With r2SCAN, we obtain for monoclinic Ag<sub>5</sub>Al<sub>6</sub> (C2/m, No. 12) a bare plasma frequency ω<sub>pl</sub> of 6.28 eV, a Fermi velocity v<sub>F</sub> (rms) of 9.19 ×10⁵ m/s, a figure of merit ρ<sub>0λ</sub> of 12.4 ×10⁻¹⁶ Ω m², a minimum plasma frequency of 5.41 eV, a maximum Drude plasma frequency of 6.70 eV and a product of bulk resistivity and mean free path (ρ<sub>0λ</sub>) along the optimal axis of 10.8 ×10⁻¹⁶ Ω m².

Calculations on monoclinic Nb<sub>2</sub>PRbS<sub>10</sub> (Pc, No. 7) with r2SCAN (remark: without LO-TO splitting) yield a highest Γ-point phonon frequency of 630 cm-1.